First-principles data

r²SCAN run on orthorhombic La₂NiRu (Amm2) finished: volume = 23 Å³ per atom
PET-OMat-S (machine-learned potential) run on MnCoCdSi (P4mm) finished: volume = 13 Å³ per atom